Within PBEsol, trigonal In2CoAu [P3m1, no. 156] is found to have a volume of the unit cell of 74.41 Å³ and a number of atoms in the cell of 4.
hexagonal NiCo4Lu [P-6m2, no. 187] was studied in MACE-MPA-0 (machine-learned potential), where its cell volume V equals 80.85 Å³ and its number of formula units Z equals 1.
Within r²SCAN, tetragonal ZnPt3Mg4 [I4/mmm, no. 139] is found to have a unit cell volume of 253.0 Å³ and a number of formula units Z of 2.
Within r²SCAN, cubic MoSrS3 [Pm-3m, no. 221] is found to have a unit-cell volume of 107.3 Å³ and a number of atoms in the cell of 5.
Within r²SCAN, tetragonal NbAuCu2Se4 [P-42m, no. 111] is found to have a cell volume V of 194.0 Å³ and a number of formula units Z of 1.
Within PBEsol, tetragonal GaZn2AuY [I-4m2, no. 119] is found to have a unit cell volume of 181.3 Å³, a number of formula units Z of 2 and a volume per atom of 18.13 Å³.
Within PBEsol, Ta4Fe3 [P6/mmm] is found to have a unit cell volume of 101.2 Å³, a number of atoms in the cell of 7 and a volume per atom of 14.45 Å³.
rhombohedral ZnCsAs3O6 [R3, no. 146] was studied in PBEsol, where its cell volume (hexagonal axes, 33 atoms) equals 600.7 Å³.
Within PBE+D3(BJ), trigonal Pb3CaI8 [P-3m1, no. 164] is found to have a cell volume (12 atoms) of 495.7 Å³.
8H-carborundum [P6_3mc, no. 186] was studied in PET-OMat-S (machine-learned potential), where its conventional cell volume (16 atoms) equals 167.7 Å³ and its volume per atom equals 10.48 Å³.
hexagonal Co3Ti3Ge2Si [P-6, no. 174] was studied in RPBE, where its unit cell volume (9 atoms) equals 124.4 Å³ and its volume per atom equals 13.82 Å³.
Within PBEsol, MoNi4 [I4/m] is found to have a conventional cell volume of 112.2 Å³, a number of atoms in the cell of 10 and a volume per atom of 11.22 Å³.
Within HSE06, orthorhombic ZnCd4Se2Te3 [Imm2, no. 44] is found to have a unit cell volume of 628.7 Å³, a number of atoms in the cell of 20 and a volume per atom of 31.43 Å³.
monoclinic Zn4MgSe4Te [Cm, no. 8] was studied in HSE06, where its unit-cell volume (20 atoms) equals 498.3 Å³.
Within r2SCAN+rVV10, portlandite hydrated lime is found to have a cell volume V (5 atoms) of 52.50 Å³.
monoclinic Zn2MgCaBa2Se6 [C2/m, no. 12] was studied in PET-OMat-S (machine-learned potential), where its conventional cell volume (Z = 2) equals 654.7 Å³.
Within optPBE-vdW, AlB2-type NbB2 [P6/mmm] is found to have a unit-cell volume of 28.13 Å³ and a number of atoms in the cell of 3.
Within r²SCAN, orthorhombic NbTaTiN3 [Imm2, no. 44] is found to have a unit-cell volume of 124.2 Å³ and a number of formula units Z of 2.
Within r2SCANh, TeSeO4 [Ima2] is found to have a unit cell volume of 376.1 Å³ and a number of atoms in the cell of 24.
Within vdW-DF2, tetragonal ScY2CdN [P4/mmm, no. 123] is found to have a unit cell volume (Z = 1) of 110.2 Å³.
Within r²SCAN, CoCuAl [F-43m] is found to have a unit cell volume of 164.5 Å³ and a number of atoms in the cell of 12.
cubic CaBa [Fd-3m, no. 227] was studied in PBEsol, where its unit cell volume equals 765.0 Å³ and its number of formula units Z equals 8.
Within SevenNet-l3i5 (machine-learned potential), orthorhombic Sn4SiGe3 [Pmm2, no. 25] is found to have a unit-cell volume of 230.3 Å³, a number of formula units Z of 1 and a volume per atom of 28.79 Å³.
Rb2SnO2 [P212121] was studied in r²SCAN, where its cell volume V equals 488.2 Å³, its number of atoms in the cell equals 20 and its volume per atom equals 24.41 Å³.